Computed values

According to PBE, HfSn₂GeO₈ [Cmm2] has a unit-cell volume of 286.5 Å³, a number of formula units Z of 2 and a volume per atom of 11.94 Å³. At the HSE06 level, the sodium lithium aluminum phosphide Na₂LiAl₃P₄ [P4̄m2] shows a unit-cell volume of 193.1 Å³, a number of atoms in the cell of 10 and a volume per atom of 19.31 Å³. According to HSE06, MgCd2ZnTe3S [Cm] has a unit-cell volume of 487.9 Å³ and a number of formula units Z of 2. At the PET-OMat-S (machine-learned potential) level, the indium aluminum oxide InAlO₃ [R3c] shows a unit-cell volume (hexagonal axes) of 316.3 Å³ and a number of formula units Z of 6. According to PET-OMat-S (machine-learned potential), Fe₅Pt intermetallic [Cmmm] has a unit-cell volume (12 atoms) of 151.0 Å³ and a volume per atom of 12.59 Å³. According to PBEsol, the rubidium titanium hydride Rb₂TiH₅ [P4/mmm] has a unit-cell volume of 151.1 Å³, a number of atoms in the cell of 8 and a volume per atom of 18.88 Å³. According to r2SCAN+rVV10, KTl2NpBr6 [P21/c] has a unit-cell volume of 707.2 Å³ and a number of atoms in the cell of 20. At the HSE12 level, the barium magnesium tin silicide BaMg₄Sn₂Si [P4/mmm] shows a unit-cell volume (Z = 1) of 209.3 Å³. At the rev-vdW-DF2 level, HfZr₂Se₃S₃ [Cm] shows a unit-cell volume (Z = 2) of 427.6 Å³ and a volume per atom of 23.75 Å³. According to PET-OMat-S (machine-learned potential), the lithium silver arsenide Li₂AgAs [P6₃/mmc] has a unit-cell volume (8 atoms) of 138.3 Å³. At the rVV10 level, TiSnS₂Se₂ [C2/m] shows a unit-cell volume (Z = 2) of 280.5 Å³ and a volume per atom of 23.38 Å³. According to HSE06+D3(BJ), Al2Ge [P63/mmc] has a unit-cell volume (6 atoms) of 128.3 Å³. According to HSE06+D3, beta-beryllium hydroxide has a unit-cell volume (20 atoms) of 141.8 Å³ and a volume per atom of 7.090 Å³. According to PBEsol, L12 Ni₃Sn [Pm3̄m] has a unit-cell volume (Z = 1) of 49.74 Å³. According to r2SCAN+D3(BJ), beryllium oxide [I4/m] has a unit-cell volume (Z = 8) of 125.9 Å³. At the PBEsol level, Ta₃Pt₂ intermetallic [I4/mmm] shows a unit-cell volume of 166.6 Å³ and a number of formula units Z of 2.